With DFT (PBEsol), we obtain for infinite-layer YNiO2 [No. 123] a C12 of 181.8 GPa, a C13 of 62.53 GPa, a C33 of 283.4 GPa, a C44 of 45.92 GPa, a Voigt-Reuss-Hill Poisson ratio ν_VRH of 0.307 and a speed of sound (longitudinal, polycrystalline) of 6.601 km s⁻¹.

With DFT (PBEsol), we obtain for Ti2FeIr [No. 123] a C12 of 130.9 GPa, a C13 of 170.6 GPa, a C33 of 316.5 GPa, a C44 of 79.66 GPa, a largest local magnetic moment (spin contribution) of 0.930 μB and a magnetocrystalline anisotropy K per atom (K > 0 for an easy axis) of 0.057 meV atom⁻¹.